DFT-PBEsol run on TaW₄ (I4/m), (100) surface plane, t_film = 10.7 Å finished: density of states within about 0.2 eV of the Fermi level = 0.760 states/eV per atom
r2SCAN+SOC run on YZrBi (I4/mmm), (100) surface, 8.5 Å film finished: density of states within about 0.2 eV of the Fermi level = 1.313 states/eV per atom